| formula | space group | observed | functional | computed band gap [eV] |
|---|---|---|---|---|
| InSe3 | P1 | - | HSE06 | 1.67 |
| C18H10Cl2N2O2 | P-1 | - | HSE06 | 1.77 |
| titanium trialuminide | Fm-3m | TiAl3 (phase not stated): band gap 0 eV (metallic, no gap) | PBEsol+DMFT | 0.00 |
| Fr2NiP2 | Cmcm | - | HSE06 | 1.51 |